{"formula": "Ti-Cu-Sn compound TiCu₂Sn", "sg": "P4/mmm", "case": "at the lattice parameters of TiCu₂Ge", "xc": "rev-vdW-DF2", "density of states within about 0.2 eV of the Fermi level [states/eV per atom]": 0.628, "mean Fermi velocity [10⁵ m/s]": 3.493}
{"formula": "Ca-Mg-Sn compound CaMgSn", "sg": "P4/nmm", "xc": "PBEsol", "density of states within about 0.2 eV of the Fermi level [states/eV per atom]": 0.198, "shear modulus (Hill average) [GPa]": 27.03, "Young's modulus (Hill average) [GPa]": 66.90, "elastic constant C11 [GPa]": 79.90, "elastic constant C12 [GPa]": 21.49, "elastic constant C13 [GPa]": 25.34}
{"formula": "Pd-Au compound Pd₃Au", "sg": "I4/mmm", "xc": "optB88-vdW", "density of states within about 0.2 eV of the Fermi level [states/eV per atom]": 1.672, "mean Fermi velocity [10⁵ m/s]": 2.274}
{"formula": "dicalcium cuprate", "sg": "Immm", "case": "-2% isotropic strain within the (100) plane", "xc": "r2SCAN", "density of states within about 0.2 eV of the Fermi level [states/eV per atom]": 0.111, "energy relative to the unstrained cell [meV/atom]": 12.26, "mean in-plane stress, positive in tension [GPa]": -8.203}
{"formula": "Hf₃SSe₂Te₃", "sg": "P3m1", "xc": "HSE06", "density of states within about 0.2 eV of the Fermi level [states/eV per atom]": 0.119}
{"formula": "Y-Ti-Al compound YTi₅Al₄", "sg": "P4/mmm", "xc": "HSE06", "density of states within about 0.2 eV of the Fermi level [states/eV per atom]": 0.620}
{"formula": "ZrTaSe₂Te₂", "sg": "P3̄m1", "case": "1.5 GPa", "xc": "r²SCAN+D3(BJ)", "density of states within about 0.2 eV of the Fermi level [states/eV per atom]": 0.456}
{"formula": "AsP", "sg": "P3m1", "xc": "HSE06+D3(BJ)", "density of states within about 0.2 eV of the Fermi level [states/eV per atom]": 0.064}
{"formula": "ordered SrCdSi₀.₅Ge₀.₅", "sg": "P4mm", "case": "at the lattice parameters of Sr₂Mg₂SiGe", "xc": "LDA", "density of states within about 0.2 eV of the Fermi level [states/eV per atom]": 0.207}
{"formula": "Hf-Ni-Cu-In compound HfNiCuIn", "sg": "F4̄3m", "case": "-2% isotropic strain within the (001) plane", "xc": "HSE06", "density of states within about 0.2 eV of the Fermi level [states/eV per atom]": 0.293, "mean Fermi velocity [10⁵ m/s]": 5.591, "energy relative to the unstrained cell [meV/atom]": 6.792, "mean in-plane stress, positive in tension [GPa]": -3.424}
{"formula": "TaCo4Au", "sg": "F-43m", "case": "spins ferromagnetic", "xc": "HSEsol", "density of states within about 0.2 eV of the Fermi level [states/eV per atom]": 0.499, "spin polarisation near the Fermi level [%]": -30.17, "largest spin moment on one atom [μB]": 1.948}
{"formula": "La₂Cu₂O₅ (lanthanum copper oxide)", "sg": "Pbam", "case": "(010) facet, d_slab = 20.8 Å", "xc": "r²SCAN+D3(BJ)", "density of states within about 0.2 eV of the Fermi level [states/eV per atom]": 0.295}
{"formula": "Sc₂O (scandium oxide)", "sg": "P6₃mc", "xc": "WC", "density of states within about 0.2 eV of the Fermi level [states/eV per atom]": 0.892}
{"formula": "Mn-Pt compound Mn₃Pt₂", "sg": "P4/mmm", "case": "under uniaxial strain of -1% in the [100] direction", "xc": "WC", "remark": "not the ground state; doubtful", "density of states within about 0.2 eV of the Fermi level [states/eV per atom]": 0.745, "spin polarisation near the Fermi level [%]": 11.41, "largest spin moment on one atom [μB]": 3.805}
{"formula": "BaAg₂MnS₄ (barium silver manganese sulfide)", "sg": "I222", "xc": "r2SCAN", "density of states within about 0.2 eV of the Fermi level [states/eV per atom]": 0.410, "spin polarisation near the Fermi level [%]": 74.13, "largest spin moment on one atom [μB]": 3.524}
{"formula": "Nb5Bi", "sg": "Cmmm", "case": "(100) surface, 4.6 Å film", "xc": "r2SCAN", "remark": "doubtful", "density of states within about 0.2 eV of the Fermi level [states/eV per atom]": 0.811}